First-principles data

Within DFT-PBEsol, CuPd3 [Pm-3m] is found to have a conventional cell volume (4 atoms) of 55.54 Å³ and a volume per atom of 13.88 Å³. Within r²SCAN+rVV10, AlP (aluminium phosphide) [#136] is found to have a volume of the unit cell (Z = 4) of 171.0 Å³ and a volume per atom of 21.38 Å³. Within rigid-ion Morse (force field), MgGeO3 [Pbca] is found to have a unit cell volume of 963.3 Å³ and a number of atoms in the cell of 80. Within DFT-PBE, BiMg<sub>3</sub>Ni [#136] is found to have a unit cell volume (20 atoms) of 430.4 Å³. Within r²SCAN+D4, H<sub>3</sub>K<sub>2</sub>Rb [#71] is found to have a cell volume of 296.3 Å³ and a number of atoms in the cell of 12. Within DFT-r2SCAN, Fe<sub>2</sub>OsP<sub>8</sub>Ru [#12] is found to have a volume of the unit cell (Z = 2) of 328.9 Å³. Within MACE-MPA-0 (machine-learned potential), Hg4Se3Te [Cm] is found to have a volume of the conventional unit cell of 521.4 Å³, a number of atoms in the cell of 16 and a volume per atom of 32.58 Å³. Within DFT-r2SCAN, Rb2CuPdCl5 [P4/mmm] is found to have a cell volume V of 230.7 Å³, a number of formula units Z of 1 and a volume per atom of 25.63 Å³. K3NaTa4O12 [Im-3m] was studied in DFT-r2SCAN, where its unit cell volume equals 504.0 Å³ and its number of formula units Z equals 2. ScY [P-6m2] was studied in MACE-MPA-0 (machine-learned potential), where its volume of the unit cell equals 57.14 Å³ and its number of atoms in the cell equals 2. Within DFT-PBEsol, La2Cs2SeSTe2 [Pm] is found to have a unit cell volume (8 atoms) of 297.3 Å³. CoZrF<sub>6</sub> (cobalt zirconium hexafluoride) [#148] was studied in DFT-HSE06, where its cell volume (hexagonal axes) equals 397.0 Å³, its number of atoms in the cell equals 24 and its volume per atom equals 16.54 Å³. Within SCAN+rVV10, SSnTe [#10] is found to have a volume of the unit cell of 169.4 Å³, a number of atoms in the cell of 6 and a volume per atom of 28.24 Å³. Within PET-OMat-S (machine-learned potential), PtRhTaZn [#119] is found to have a unit cell volume of 121.6 Å³, a number of atoms in the cell of 8 and a volume per atom of 15.21 Å³. Within r²SCAN+D3(BJ), Mo<sub>3</sub>S<sub>2</sub>SeTe<sub>3</sub> [#8] is found to have a cell volume of 397.2 Å³ and a number of formula units Z of 2. NdRhSi<sub>3</sub> [#107] was studied in DFT-r2SCAN, where its cell volume equals 175.3 Å³, its number of formula units Z equals 2 and its volume per atom equals 17.53 Å³. Within DFT-HSE06, BaCuSbSe<sub>3</sub> [#9] is found to have a unit cell volume (24 atoms) of 639.4 Å³. Within HSEsol, Sn2Ge5Si [I-4] is found to have a unit cell volume of 392.2 Å³ and a number of formula units Z of 2. Within DFT-HSE06, BiInNi [#186] is found to have a unit cell volume (Z = 2) of 131.9 Å³. Within SevenNet-0 (machine-learned potential), CoHfNiSc [#38] is found to have a cell volume (Z = 2) of 129.7 Å³ and a volume per atom of 16.21 Å³. AlGeO3 [P-31m] was studied in DFT-HSE06, where its conventional cell volume (10 atoms) equals 116.4 Å³ and its volume per atom equals 11.64 Å³. As<sub>2</sub>O<sub>9</sub>Zn<sub>4</sub> [#14] was studied in DFT-r2SCAN, where its volume of the conventional unit cell equals 716.4 Å³ and its number of formula units Z equals 4. AgCdPS<sub>4</sub> [#82] was studied in DFT-PBEsol, where its unit cell volume equals 327.7 Å³ and its number of atoms in the cell equals 14. AgLuTe<sub>2</sub> [#160] was studied in r²SCAN+rVV10, where its conventional cell volume (hexagonal axes) equals 368.4 Å³ and its number of formula units Z equals 3.